Calculated properties

Al₈RhY₂ (P4/mmm, tetragonal)
functional: DFT-r2SCAN
volume-normalised absorption cross-section of a small spherical particle in water over 400–700 nm: 12 μm²/μm³
volume-normalised absorption cross-section of a small spherical particle in water over 700–1350 nm: 5.1 μm²/μm³

Mo₆NbTi (Amm2, orthorhombic)
functional: DFT-r2SCAN
main component V_zz of the EFG tensor at Ti: -0.51 ×10²¹ V/m²
EFG asymmetry parameter η at the Ti site: 0.38
magnitude of C_Q(Ti): 3.02 MHz
highest zero-field quadrupole resonance frequency of the Ti nuclei: 0.638 MHz
main component V_zz of the EFG tensor at Nb: -0.68 ×10²¹ V/m²
EFG asymmetry parameter η at the Nb site: 0.38

F₈Sn₃ (P2₁/c, monoclinic), electron transport
functional: HSE06 + SOC
900 K Seebeck coefficient when doped to 1e+18 carriers per cubic centimeter: -706 μV K⁻¹
900 K Seebeck coefficient when doped to 1e+19 carriers per cubic centimeter: -508 μV K⁻¹
900 K Seebeck coefficient when doped to 1e+20 carriers per cubic centimeter: -312 μV K⁻¹
900 K Seebeck coefficient when doped to 1e+21 carriers per cubic centimeter: -127 μV K⁻¹

MgO₁₂Rh₃Y₄ (P1̄, triclinic), oxygen diffusion via vacancies, path: the easiest that leads in all three directions
functional: r²SCAN on a learned potential's paths
activation energy for migration in all three dimensions: 1.42 eV

CoO₇P₂ (P1̄, triclinic)
functional: r²SCAN+U
elastic constant C11: 84.8 GPa
elastic constant C12: -0.1 GPa
elastic constant C13: 19.5 GPa
elastic constant C22: 63.7 GPa
elastic constant C23: 9.1 GPa
elastic constant C33: 82.4 GPa

Ta3Cr2Mn (Cmmm)
functional: DFT (LDA)
N(E) within ~0.4 eV of E_F: 0.812 states/eV per atom

AlZn (R3̄m, rhombohedral)
functional: DFT-r2SCAN
⟨q_Bader⟩(Zn): -0.42 e
⟨q_Bader⟩(Al): 0.42 e

BaGa₂GeTe₅ (P2₁, monoclinic)
functional: DFT-r2SCAN
net magnetic moment μ: 0.0 μB per atom

AlMgPt₂ (Fm3̄m, cubic)
functional: DFT-r2SCAN
⟨q_Bader⟩(Mg): 1.64 e
⟨q_Bader⟩(Pt): -1.86 e
⟨q_Bader⟩(Al): 2.08 e

GeSeS (P21/c), electrons
functional: r²SCAN + SOC
300 K Seebeck coefficient when doped to 1e+18 carriers per cubic centimeter: -503 μV K⁻¹
300 K Seebeck coefficient when doped to 1e+19 carriers per cubic centimeter: -307 μV K⁻¹
300 K Seebeck coefficient when doped to 1e+20 carriers per cubic centimeter: -131 μV K⁻¹
300 K Seebeck coefficient when doped to 1e+21 carriers per cubic centimeter: -39 μV K⁻¹

AmBr₄La (C2/c, monoclinic)
functional: r²SCAN+rVV10
conduction-band density-of-states effective mass: 4.9 m_e
effective conduction band density of states (300 K): 2.7e+20 cm^-3
spacing of the two lowest conduction bands in the spin channel of the CBM: 0.00 eV
effective hole mass: 0.30 m_e
density of states effective mass of holes: 2.7 m_e
hole effective density of states (Nv) at 300 K: 1.1e+20 cm^-3

Sc4InSe6 (Cmcm)
functional: DFT-r2SCAN
main component V_zz of the EFG tensor at In: 9.64 ×10²¹ V/m²
EFG asymmetry parameter η at the In site: 0.19
magnitude of C_Q(In): 180 MHz
highest zero-field quadrupole resonance frequency of the In nuclei: 29.9 MHz